Calculated properties

## h-BN [P63/mmc], N on B's site
HSE06 results
(+1/0) donor level above the valence band: 1.98 eV
(+1/0) donor level below the conduction band: 3.57 eV